DFT results

orthorhombic NbNiRu (Amm2, #38); DFT (r2SCAN); ħω_p: 3.49 eV; Fermi-surface rms average of vF: 3.32 ×10⁵ m/s; λ × ρ0: 15.1 ×10⁻¹⁶ Ω m²; smallest principal plasma frequency: 2.84 eV; max. plasma freq.: 4.05 eV; ρ × λ (best axis): 11.9 ×10⁻¹⁶ Ω m²
La3MnCo8 (R3m); DFT (r2SCAN); ħω_p: 1.73 eV; Fermi-surface rms average of vF: 1.51 ×10⁵ m/s; λ × ρ0: 27.9 ×10⁻¹⁶ Ω m²; smallest principal plasma frequency: 1.00 eV; max. plasma freq.: 1.99 eV; ρ × λ (best axis): 21.9 ×10⁻¹⁶ Ω m²
monoclinic Sr4Ga2Bi5 (P2/m, #10); r2SCAN+rVV10; ħω_p: 3.28 eV; Fermi-surface rms average of vF: 6.23 ×10⁵ m/s; λ × ρ0: 30.9 ×10⁻¹⁶ Ω m²; smallest principal plasma frequency: 2.70 eV; max. plasma freq.: 3.76 eV; ρ × λ (best axis): 26.1 ×10⁻¹⁶ Ω m²
monoclinic Yb2Pd3Ga9 (C2/c, #15); DFT (r2SCAN); ħω_p: 2.84 eV; Fermi-surface rms average of vF: 5.29 ×10⁵ m/s; λ × ρ0: 33.6 ×10⁻¹⁶ Ω m²; smallest principal plasma frequency: 2.59 eV; max. plasma freq.: 2.96 eV; ρ × λ (best axis): 30.6 ×10⁻¹⁶ Ω m²
monoclinic Ni2CuAl2 (C2/c, #15); DFT (r2SCAN); ħω_p: 4.20 eV; Fermi-surface rms average of vF: 4.74 ×10⁵ m/s; λ × ρ0: 14.4 ×10⁻¹⁶ Ω m²; smallest principal plasma frequency: 3.69 eV; max. plasma freq.: 4.50 eV; ρ × λ (best axis): 12.9 ×10⁻¹⁶ Ω m²
tetragonal CrMn2Fe5 (I4/mmm, #139); DFT (r2SCAN); ħω_p: 3.89 eV; Fermi-surface rms average of vF: 3.07 ×10⁵ m/s; λ × ρ0: 12.0 ×10⁻¹⁶ Ω m²; smallest principal plasma frequency: 3.72 eV; max. plasma freq.: 3.97 eV; ρ × λ (best axis): 11.5 ×10⁻¹⁶ Ω m²
La3NiPd (P21/m); DFT (r2SCAN); ħω_p: 2.20 eV; Fermi-surface rms average of vF: 2.50 ×10⁵ m/s; λ × ρ0: 27.4 ×10⁻¹⁶ Ω m²; smallest principal plasma frequency: 1.87 eV; max. plasma freq.: 2.69 eV; ρ × λ (best axis): 19.5 ×10⁻¹⁶ Ω m²
tetragonal Fe13Co3 (P4/mmm, #123); DFT (r2SCAN); ħω_p: 5.80 eV; Fermi-surface rms average of vF: 5.62 ×10⁵ m/s; λ × ρ0: 10.9 ×10⁻¹⁶ Ω m²; smallest principal plasma frequency: 5.78 eV; max. plasma freq.: 5.83 eV; ρ × λ (best axis): 10.8 ×10⁻¹⁶ Ω m²